GGA-PBEsol run on Sn2Pb3Se3S2 (Cm, No. 8) finished: volume of the unit cell = 530.7 Å³, number of formula units Z = 2, volume per atom = 26.54 Å³
r2SCAN+U run on Ca8Mo15O32Te (P1, No. 1) finished: volume of the unit cell (Z = 1) = 767.8 Å³, volume per atom = 13.71 Å³
HISS run on CoB (Pnma) finished: volume of the unit cell (8 atoms) = 58.17 Å³, volume per atom = 7.271 Å³
HSE06+D3 run on BrF3 (Cmc21, No. 36) finished: volume of the unit cell (Z = 4) = 269.0 Å³, volume per atom = 16.81 Å³
MACE-MPA-0 (machine-learned potential) run on Cd2MgSeTe2 (P3m1, No. 156) finished: volume of the unit cell (Z = 1) = 201.9 Å³
SevenNet-l3i5 (machine-learned potential) run on Rb3CoH6 (Fm-3m) finished: volume of the unit cell (40 atoms) = 656.3 Å³
r²SCAN run on GaSb (P2/m) finished: volume of the unit cell = 47.77 Å³, number of atoms in the cell = 2
LDA run on InAgAu2 (P4/mmm, No. 123) finished: volume of the unit cell (4 atoms) = 69.63 Å³
r²SCAN run on Pu2Zn17 (R-3m) finished: volume of the unit cell (hexagonal axes) = 894.9 Å³, number of atoms in the cell = 57
r²SCAN run on Ti4W2NbMoSi8 (Amm2) finished: volume of the unit cell = 473.6 Å³, number of atoms in the cell = 32
r²SCAN run on SnAuRb2 (I-42m, No. 121) finished: volume of the unit cell = 1485 Å³, number of atoms in the cell = 32
SevenNet-l3i5 (machine-learned potential) run on ScBa2N4 (I4/mmm, No. 139) finished: volume of the unit cell = 269.1 Å³, number of formula units Z = 2
optPBE-vdW run on InPd3 (R-3m, No. 166) finished: volume of the unit cell (hexagonal axes) = 199.8 Å³, number of atoms in the cell = 12, volume per atom = 16.65 Å³
r2SCAN+U run on GaMnMgCuO4 (I-4, No. 82) finished: volume of the unit cell (Z = 2) = 195.4 Å³
r²SCAN run on Al2Sr2Si2PN5 (P1, No. 1) finished: volume of the unit cell (Z = 1) = 165.3 Å³, volume per atom = 13.78 Å³
GGA-PBEsol run on Zn2MgO3 (P3m1, No. 156) finished: volume of the unit cell (Z = 2) = 142.3 Å³, volume per atom = 11.86 Å³
SevenNet-0+D3(BJ) (machine-learned potential) run on SnGa2I6 (R3, No. 146) finished: volume of the unit cell (hexagonal axes) = 1061 Å³, number of atoms in the cell = 27
rev-vdW-DF2 run on ordered ZnS0.8Te0.2 (I-4m2, No. 119) finished: volume of the unit cell (20 atoms) = 434.3 Å³
GGA-PBEsol run on AlZnIr2 (P4/mmm, No. 123) finished: volume of the unit cell = 53.56 Å³, number of atoms in the cell = 4
PET-OMAD-S (machine-learned potential) run on GaCuPdRu (Pmmm, No. 47) finished: volume of the unit cell (4 atoms) = 52.60 Å³, volume per atom = 13.15 Å³
r²SCAN run on Ni6Fe6CoMn3 (I4mm, No. 107) finished: volume of the unit cell = 374.7 Å³, number of atoms in the cell = 32
r2SCAN+rVV10 run on Cs2GeSbAs (Pbam) finished: volume of the unit cell (20 atoms) = 796.0 Å³
r2SCAN+D4 run on AsSe2 (C2/m, No. 12) finished: volume of the unit cell = 309.5 Å³, number of atoms in the cell = 12, volume per atom = 25.79 Å³
HSE06 run on Ga5AgBa4Se12 (P-4, No. 81) finished: volume of the unit cell = 1260 Å³, number of formula units Z = 2, volume per atom = 28.64 Å³
r²SCAN run on Ga2CuRh4Y (P4/mmm, No. 123) finished: volume of the unit cell = 117.6 Å³, number of formula units Z = 1
PBE+D3(BJ) run on BiSb3SeTe5 (Cm, No. 8) finished: volume of the unit cell = 621.7 Å³, number of formula units Z = 2, volume per atom = 31.08 Å³
r²SCAN run on GaScMnS4 (Pnma, No. 62) finished: volume of the unit cell (Z = 4) = 577.4 Å³
PET-OMAD-S (machine-learned potential) run on ordered In0.5Ga0.5S (C2/c, No. 15) finished: volume of the unit cell = 371.1 Å³, number of atoms in the cell = 16
GGA-PBEsol run on In2F3 (C2/m) finished: volume of the unit cell = 359.0 Å³, number of atoms in the cell = 20, volume per atom = 17.95 Å³
GGA-PBEsol run on VTaO5 (P-1, No. 2) finished: volume of the unit cell (Z = 2) = 154.5 Å³
WC run on PtTe2 (P-3m1, No. 164) finished: volume of the unit cell = 74.50 Å³, number of formula units Z = 1
GGA-PBE run on BaI2 (P42/mnm, No. 136) finished: volume of the unit cell (6 atoms) = 345.7 Å³